Q: What does r2SCAN with spin-orbit coupling give for TiBi2O5 (Cmc2_1, No. 36)?
A: The valence-band-edge spin splitting calculated with r²SCAN is 0.000 meV, the r2SCAN k-linear spin-splitting coefficient at the VBM is 0.03 eV Å, the Rashba-like share of the spin pattern at the top of the valence band (r2SCAN meta-GGA) is 0.00 %, the r2SCAN spin splitting at the conduction band minimum is 70 meV and the linear spin-splitting coefficient at the conduction band minimum (r2SCAN) is 0.53 eV Å.

Task: estimate the r2SCAN with spin-orbit coupling result for Ba6CoSc2Ta3O18 (R-3m).
Answer: valence-band-edge spin splitting calculated with r²SCAN 0.000 meV, r2SCAN k-linear spin-splitting coefficient at the VBM 0.00 eV Å, Rashba-like share of the spin pattern at the top of the valence band (r2SCAN meta-GGA) 0.00 %, r2SCAN spin splitting at the conduction band minimum 0.000 meV and linear spin-splitting coefficient at the conduction band minimum (r2SCAN) 0.00 eV Å